First-principles data

formula	space group	method	remark	mixing energy relative to CdHg<sub>2</sub>S<sub>2</sub>Se and CdHg<sub>2</sub>Te<sub>2</sub>Se in the Cmc21 structure [meV per atom]
CdHg2TeSSe	P21	optB88-vdW	doubtful: it includes the strain energy of another functional's geometry	4.454